First-principles data

Re12Os17 [No. 217] / r2SCAN+DMFT at 600 K with a fixed double counting (remark: with mostly assumed scattering) / κ_el (DMFT, PM phase, T = 600 K): 20.7 W/m-K